When LiAgPdF5 [C2/c] is calculated with DFT (r2SCAN), the field gradient Vzz (Li) is 0.044 ×10²¹ V/m², the field gradient's asymmetry (Li) is 0.95, the quadrupole coupling size (Li) is 0.042 MHz, the highest NQR line (Li) is 0.024 MHz, the field gradient Vzz (Ag) is 9.85 ×10²¹ V/m² and the field gradient's asymmetry (Ag) is 0.34.
When CaSc<sub>5</sub>Au<sub>6</sub> [Immm] is calculated with DFT (r2SCAN), the field gradient Vzz (Ca) is -0.52 ×10²¹ V/m², the field gradient's asymmetry (Ca) is 0.83, the quadrupole coupling size (Ca) is 0.510 MHz and the highest NQR line (Ca) is 0.101 MHz.
We ran r2SCAN+rVV10 on FrNbCl6 [C2/c] and found that its field gradient Vzz (Fr) is 1.58 ×10²¹ V/m², its field gradient's asymmetry (Fr) is 0.88, its field gradient Vzz (Nb) is -0.50 ×10²¹ V/m², its field gradient's asymmetry (Nb) is 0.57, its quadrupole coupling size (Nb) is 3.86 MHz and its highest NQR line (Nb) is 0.626 MHz.
When Y3Rh2Ge7 [Cmmm] is calculated with DFT (r2SCAN), the field gradient Vzz (Rh) is -2.11 ×10²¹ V/m² and the field gradient's asymmetry (Rh) is 0.01.
We ran DFT (r2SCAN) on Ti<sub>3</sub>NiIr<sub>2</sub>InAl<sub>2</sub> [Amm2] and found that its field gradient Vzz (Ni) is 0.60 ×10²¹ V/m², its field gradient's asymmetry (Ni) is 0.34, its quadrupole coupling size (Ni) is 2.34 MHz, its highest NQR line (Ni) is 1.19 MHz, its field gradient Vzz (In) is 9.14 ×10²¹ V/m² and its field gradient's asymmetry (In) is 0.35.
When Ca<sub>2</sub>SnBi [P4/mmm] is calculated with r2SCAN+rVV10, the field gradient Vzz (Bi) is -56.3 ×10²¹ V/m², the field gradient's asymmetry (Bi) is 0.00, the quadrupole coupling size (Bi) is 575 MHz and the highest NQR line (Bi) is 95.8 MHz.
We ran r2SCAN+rVV10 on Ca<sub>6</sub>PdBi<sub>2</sub> [P-62m] and found that its field gradient Vzz (Pd) is 7.70 ×10²¹ V/m², its field gradient's asymmetry (Pd) is 0.00, its quadrupole coupling size (Pd) is 123 MHz, its highest NQR line (Pd) is 36.9 MHz, its field gradient Vzz (Bi) is -2.33 ×10²¹ V/m² and its field gradient's asymmetry (Bi) is 0.00.
When Ca2Pt2Ge [C2/c] is calculated with DFT (r2SCAN), the field gradient Vzz (Ca) is 3.35 ×10²¹ V/m², the field gradient's asymmetry (Ca) is 0.84, the quadrupole coupling size (Ca) is 3.31 MHz, the highest NQR line (Ca) is 0.655 MHz, the field gradient Vzz (Ge) is -3.39 ×10²¹ V/m² and the field gradient's asymmetry (Ge) is 0.12.
When C<sub>6</sub>N<sub>2</sub>Se<sub>2</sub>S<sub>2</sub>Cl<sub>2</sub> [P2<sub>1</sub>/c] is calculated with r2SCAN+rVV10, the field gradient Vzz (S) is -18.8 ×10²¹ V/m², the field gradient's asymmetry (S) is 0.75, the quadrupole coupling size (S) is 31.5 MHz, the highest NQR line (S) is 17.2 MHz, the field gradient Vzz (Cl) is 35.5 ×10²¹ V/m² and the field gradient's asymmetry (Cl) is 0.09.
When Zr<sub>2</sub>CuSb<sub>3</sub> [P-4m2] is calculated with DFT (r2SCAN), the field gradient Vzz (Zr) is -2.58 ×10²¹ V/m², the field gradient's asymmetry (Zr) is 0.36, the quadrupole coupling size (Zr) is 11.0 MHz, the highest NQR line (Zr) is 3.21 MHz, the field gradient Vzz (Cu) is 4.40 ×10²¹ V/m² and the field gradient's asymmetry (Cu) is 0.00.
When CsRaVSe4 [P21/m] is calculated with r2SCAN+rVV10, the field gradient Vzz (Cs) is -2.98 ×10²¹ V/m², the field gradient's asymmetry (Cs) is 0.85, the quadrupole coupling size (Cs) is 0.247 MHz, the highest NQR line (Cs) is 0.049 MHz, the field gradient Vzz (Ra) is 13.3 ×10²¹ V/m² and the field gradient's asymmetry (Ra) is 0.79.
When Ag4Au5Sn [P4/mmm] is calculated with DFT (r2SCAN), the field gradient Vzz (Sn) is -7.11 ×10²¹ V/m² and the field gradient's asymmetry (Sn) is 0.00.